Simulation summary

r2SCAN+rVV10 predicts that P_Se (site 2 of 3) in monoclinic CdMg₂Se₃ in Cc (1/18 substitution) (remark: doubtful: it includes the strain energy of another functional's geometry) has a substitution energy of 2.98 eV.
r2SCAN meta-GGA gives hexagonal Sn₃BaO₄ in P6̄2c a mean phonon frequency (Ba) of 94 cm-1, a mean phonon frequency (Sn) of 143 cm-1 and a mean phonon frequency (O) of 372 cm-1.
r2SCAN meta-GGA predicts that Pr3Rh4Pb13 in Pm-3n has an electrons per atom (filled shells, Pr 5d) of 2.1, a band centre from the Fermi level (filled shells, Pr 5d) of -2.44 eV, an electrons per atom (filled shells, Rh 4d) of 8.4, a band centre from the Fermi level (filled shells, Rh 4d) of -2.52 eV, an electrons per atom (filled shells, Pb 6s) of 1.6 and a band centre from the Fermi level (filled shells, Pb 6s) of -8.71 eV.
r2SCAN meta-GGA predicts that CaBi2Al2O7 in R32 has an energy of formation of -2.40 eV per atom.